Calculated properties

[DFT-HSE06] niobium palladium silicide (Nb2PdSi2) (Immm), +1.5% axial strain in the [100] direction: lowest optical phonon at the zone centre (negative if imaginary) = 110.0 cm⁻¹